Computed values

crystal & symmetry & system & functional & result \\
\hline
TaV2Rh & P42/mmc & - & r2SCAN & unscreened Drude plasma frequency ħω_p 3.49 eV; minimum unscreened plasma energy over polarizations 3.43 eV; position of the lowest plasmon resonance 10.57 eV; LSPR quality factor −ε′/ε″ (λ = 633 nm) 0.22; solar absorptance α_s (opaque) 33 %; daylight transmittance of a 10 nm film 12 % \\
Rh2NiO4 & I41md, #109 & nickel vacancy (Va_Ni) diffusion, ion charge: 2, path: the easiest & HSE06 on a learned potential's paths & E_m 0.51 eV \\
Am3Mg2Sb3O14 & R-3m, #166 & - & r2SCAN & net magnetic moment μ 0.8 Bohr magnetons per atom \\
BaKP & F-43m, #216 & - & LDA & heat of formation -0.7 eV/atom \\